In₂Al₂P₃As (R3m, #160) by optB86b-vdW → cell volume (hexagonal axes) 572.5 Å³, number of formula units Z 3
Ba₁₃Nb₁₄O₄₂ (P1̄, #2) by r2SCAN → unit cell volume 955.0 Å³, number of formula units Z 1, volume per atom 13.84 Å³
CaLa₂CoNi (Pm, #6) by PBEsol → unit cell volume 124.4 Å³, number of formula units Z 1, volume per atom 24.87 Å³
Zr₄AgAu₃Zn₈ (Imm2, #44) by PET-OMAD-S (machine-learned potential) → cell volume 527.0 Å³, number of atoms in the cell 32
HfZrCN (R3m, #160) by SevenNet-0 (machine-learned potential) → cell volume V (hexagonal axes) 149.5 Å³, number of formula units Z 3, volume per atom 12.46 Å³
GaAlB2P4 (Pmm2) by SevenNet-l3i5 (machine-learned potential) → unit cell volume 131.9 Å³, number of formula units Z 1
cubic Laves phase UIr₂ by PET-OMat-S (machine-learned potential) → volume of the unit cell 425.8 Å³, number of atoms in the cell 24, volume per atom 17.74 Å³
InAlN₂ (P3m1, #156) by MACE-MPA-0 (machine-learned potential) → conventional cell volume 158.6 Å³, number of formula units Z 3, volume per atom 13.21 Å³
CdPb₄Te₅ (I4/mmm, #139) by rMS-RPBEl → conventional cell volume (Z = 2) 669.9 Å³, volume per atom 33.50 Å³
Ga₂ZrCl₆ (P2₁/c, #14) by r²SCAN+rVV10 → volume of the conventional unit cell (Z = 2) 477.2 Å³
MgCd₂ZnSe₄ (P1, #1) by PET-OMAD-S+D3(BJ) (machine-learned potential) → conventional cell volume 404.1 Å³, number of atoms in the cell 16
W₂FeB₂ (P4/mbm, #127) by PBEsol → unit-cell volume (Z = 2) 102.9 Å³, volume per atom 10.29 Å³